| formula | space group | theory | result |
|---|---|---|---|
| Au12Zn6In | R-3 | DFT-r2SCAN | cell volume V (hexagonal axes, Z = 3) 950.8 Å³ |
| Ca4AlSn3 | I4/mcm | PET-OMat-S (machine-learned potential) | cell volume V 897.8 Å³; number of atoms in the cell 32; volume per atom 28.06 Å³ |